Formula	Space group	Method	net spin moment [μ_B/atom]
Sc₂Ru₅B₄	Pbam, No. 55	r2SCAN	0.00